Computed values

monoclinic BaCd2Rb2S4 (C2/m, no. 12) / hybrid DFT (HSE06) / density: 3.885 g/cm3 / average nearest-neighbor distance: 2.806 Å / unit-cell parameter a: 16.92 Å / b-axis length: 4.343 Å / c: 8.390 Å / β (conventional cell): 113.5 deg
amorphous Al24.5Si17.7O28.9N28.9 / r2SCAN+rVV10 (remark: a learned potential made the glass) / density: 3.04 g/cm3
rhombohedral CuNbO3 (R3c, no. 161) / r2SCAN+U / density: 6.08 g/cm3 / energy above the lowest-energy combination of other phases: 53 meV/atom
monoclinic Se7WZr2 (C2, no. 5) / r2SCAN+rVV10 / density: 5.99 g/cm3 / energy above the lowest-energy combination of other phases: 113 meV/atom / cohesive energy (E_coh): 4.97 eV/atom / density of states at the Fermi level: 0.06 per eV per atom
amorphous silicon yttrium lanthanum oxide (Si0.49Y0.37La0.14O1.745) / a learned potential / density: 4.084 g/cm3 / number density n: 71.811 atoms/nm³ / average cation coordination number: 5.480
BaZn4O5 (P21) / DFT (r2SCAN) / density: 5.84 g/cm3 / energy above the lowest-energy combination of other phases: 29 meV/atom / cohesive energy (E_coh): 4.05 eV/atom
monoclinic Hg2O5Zn3 (C2, no. 5) / r2SCAN+rVV10 / density: 7.99 g/cm3 / energy above the lowest-energy combination of other phases: 56 meV/atom / cohesive energy (E_coh): 3.20 eV/atom
orthorhombic MoO7Po2 (Pmn2_1, no. 31) / r2SCAN+rVV10 / density: 6.67 g/cm3 / energy above the lowest-energy combination of other phases: 30 meV/atom / cohesive energy (E_coh): 4.59 eV/atom